Computed values

TiCo5 in P-62m, No. 189 by AM05 (remark: doubtful; another spin order may be lower) -> magnetic moment per formula unit 4.86 μB
NaCuTe in P4/nmm, No. 129 by r2SCANh -> total spin moment per formula unit 0.00 μB
Sr2ZnSi in R3m, No. 160 by DFT (r2SCAN) -> total magnetic moment 0.00 μB per formula unit
Cs4MnCoS4 in I222, No. 23 by PBEsol+U (remark: another spin order may be lower) -> total spin moment 8.0 μB/formula unit
CaZrF6 in Cmme by DFT (r2SCAN) -> total magnetic moment 0.00 μB/formula unit
CuCrS2 in R3m, No. 160 by DFT (r2SCAN) (remark: other calculations of this phase find no net moment) -> net moment per formula unit 3.0 μB
antifluorite K2ReCl6 in Fm-3m, No. 225 by r2SCAN+rVV10 -> total magnetization per formula unit 0.00 μB
YTcSi in P4/nmm, No. 129 by DFT (r2SCAN) -> magnetic moment per formula unit 0.23 μB
ZrVN2 in P4/mmm, No. 123 by DFT-PBEsol (remark: another spin order may be lower) -> net magnetic moment 0.81 μB per formula unit
ZrTaCo2Ir2Zn2 in P-4m2, No. 115 by DFT (r2SCAN) -> magnetic moment 0.00 μB per formula unit
GaGe8As in R3m, No. 160 by DFT (r2SCAN) -> total magnetization per formula unit 0.00 μB
VReBr2Cl4 in Cm, No. 8 by r2SCAN+U -> total spin moment 4.0 μB per formula unit
Cu2CoMn3O8 in P2/c, No. 13 by DFT (r2SCAN) (remark: another spin order may be lower) -> total magnetic moment 10.00 μB per formula unit
MnGa4 in Im-3m by revPBE (remark: in its own antiferromagnetic order) -> magnetic moment 0.00 μB/formula unit
ErNiO2 in R-3m, No. 166 by hybrid DFT (HSE06) (remark: not the ground state) -> magnetic moment 2.0 μB per formula unit
Pd3Al7 in Im-3m, No. 229 by DFT (r2SCAN) -> net magnetic moment 0.00 μB per formula unit
TiTa3N6 in P6_3/mcm, No. 193 by DFT (r2SCAN) (remark: the magnetic order is undecided) -> magnetic moment 0.54 μB per formula unit
CdMn2TiO6 in R3, No. 146 by DFT-PBEsol -> magnetic moment 8.0 μB/formula unit
AsTeSe4 in C2/m, No. 12 by r2SCAN+D4 -> total magnetic moment per formula unit 0.00 μB
ZrTi2Fe2Rh3Sn3 in P3m1, No. 156 by DFT (r2SCAN) -> total magnetic moment 0.00 μB per formula unit
Mn2GaAl in P4/mmm by hybrid DFT (HSE06) (remark: other calculations of this phase find no net moment) -> magnetic moment per formula unit 6.78 μB
Si4O7(OH)2 in C2/c, No. 15 by r2SCAN+rVV10 -> total magnetization per formula unit 0.00 μB
Co4BeGeB2 in I4/mcm, No. 140 by DFT (r2SCAN) (remark: the magnetic order is undecided) -> magnetic moment 0.00 μB per formula unit
YMn6GaGe5 in P-6m2 by DFT (r2SCAN) -> net moment per formula unit 0.00 μB